Simulation summary

## Cs2Cu2NbTe4 in C222
r²SCAN+rVV10 results
average Bader charge of Cs: 0.75 e
average Bader charge of Cu: 0.17 e
average Bader charge of Nb: 1.21 e
average Bader charge of Te: -0.76 e

## LiCaMgFeO4 in P21/m
r²SCAN+U+rVV10 results
volumetric mass density: 3.22 g/cm³
E_hull (compound itself excluded from the hull): 95 meV per atom

## YZn11Ga in C2/m
DFT (r2SCAN) results
reflectance at 450 nm: 73 %
reflectance at 550 nm: 71 %
reflectance at 633 nm: 68 %
reflectance at 650 nm: 67 %

## AgGaCl3Br in P1, -1% uniaxial strain along [100]
hybrid DFT (HSE06) results
lattice parameter a: 6.223 Å
lattice parameter c: 6.750 Å
volumetric mass density: 3.010 g/cm³
average nearest-neighbour interatomic distance: 2.291 Å
shortest Cl–neighbor distance in the first coordination shell: 2.192 Å
longest center-to-vertex distance in the Cl coordination polyhedron: 2.196 Å

## Ti2VB6 in P6/mmm
RPA@r²SCAN results
enthalpy of formation: -0.93 eV atom⁻¹

## CBr3F3Ge in C2/m, in the CCl3F3Ge lattice
DFT (LDA) results
directional harmonic mean hole mass ⟨1/mh*⟩⁻¹: 1.482 m0

## KLi2(OH)3 in P21/m, (100) surface, H termination above O, from the bulk band edges
hybrid DFT (HSE06) results
valence band maximum below the vacuum level: 5.71 eV

## Ni2PdPt in Pmmm
DFT (r2SCAN) results
partial DOS of Ni 3d states at EF per eV and Ni atom: 1.62
partial DOS of Pd 4d states at EF per eV and Pd atom: 0.62
partial DOS of Pt 5d states at EF per eV and Pt atom: 0.57

## CdZn2O3 in R3m
hybrid DFT (HSE06) results
calculated minimum direct band gap: 1.50 eV
calculated band gap including spin-orbit coupling: 1.44 eV

## CrS in P63/mmc, in the CrSe lattice
DFT (LDA) results
mean density of states in a window of roughly ±0.2 eV centred on EF: 0.877 states/eV per atom
average Fermi velocity: 3.139 10⁵ m/s
spin polarisation near the Fermi level: 17.72 %
highest spin moment of any atom: 2.653 Bohr magnetons
expt.: unstrained CrS (C2/c): ordered moment 3.4 μB (for Cr, 77 K)

## LiSrWF8 in I-4
r²SCAN+U results
lithium electric field gradient (Vzz): 0.23 ×10²¹ V/m²
lithium electric field gradient (EFG) asymmetry parameter: 0.00
Li quadrupolar coupling constant CQ (absolute value): 0.226 MHz
highest nuclear quadrupole resonance frequency of lithium: 0.113 MHz
strontium electric field gradient (Vzz): -6.28 ×10²¹ V/m²
strontium electric field gradient (EFG) asymmetry parameter: 0.00

## MoAs2Te2O10 in C2/c
r²SCAN+rVV10 results
shear modulus of elasticity: 16 GPa
modulus of elasticity in tension: 39 GPa

## Tl3Cd2NpSe6 in C2/m
r²SCAN+rVV10 results
E_hull: 58 meV per atom
cohesive energy: 3.35 eV atom⁻¹
volumetric mass density: 7.94 g/cm³

## C16H12N2O8 in P-1, N vacancy, site 2i at 0.23 0.19 0.63
r²SCAN+rVV10 with HSE06 band edges results
unpaired electron number in the q = 0 state: 1
unpaired electron number in the q = -1 state: 0.00

## Hg2MgSTe2 in I-4m2, +0.5% biaxial strain in the (110) plane
DFT (PBEsol) results
cell volume per atom: 31.1 Å³/atom

## Cu2CdSnTe4 in Pmm2
DFT (PBEsol) results
calculated band gap Eg: 0.00 eV

## PbTeO3 in P41, V_Te
r²SCAN with HSE06 band edges results
remark: further charges may be stable
ZPL position for electron capture by a center of charge 0: 1.94 eV
reorganisation energy λ for electron capture by a centre of charge 0: 1.26 eV
mean phonon energy ħω for electron capture at q = 0: 69 meV
classical electron capture barrier ΔEb (initial charge 0): 0.09 eV

## PdSbO4 in Pnc2
DFT (r2SCAN) results
Pd spin moment magnitude (with SOC): 0.57 Bohr magnetons

## Yb2Te4SO14 in P-1
DFT (r2SCAN) results
E_hull: 0.0 meV per atom
cohesive energy: 4.45 eV atom⁻¹
volumetric mass density: 6.21 g/cm³
SOC-corrected formation energy: -1.793 eV atom⁻¹

## AlH2P3O10 in P21/c
DFT (r2SCAN) results
elastic stiffness C44: 35.0 GPa
elastic stiffness C55: 28.7 GPa
elastic stiffness C66: 43.7 GPa
elastic stiffness C15: -13.5 GPa
elastic stiffness C25: 0.0 GPa
elastic stiffness C35: -16.6 GPa

## ferroelectric orthorhombic HfO2, (Zr_Hf–Sr_Hf) defect complex
PBE0 results
remark: the host may rearrange around Sr_Hf–Zr_Hf(+1)
transition level ε(0/+) measured from the VBM: 1.07 eV

## LaSc2Fe in P4/mmm
DFT (r2SCAN) results
⟨μ_spin(Fe)⟩ within atomic spheres: 2.28 Bohr magnetons

## La3Ni in Pnma
optB86b-vdW results
magnetic moment: 0.00 μ_B/atom

## stannite CuZn2GaSe4, Mg_Cu
r²SCAN with HSE06 band edges results
transition level ε(0/+) measured from the VBM: 1.78 eV
transition level ε(0/+) measured down from the CBM: 0.02 eV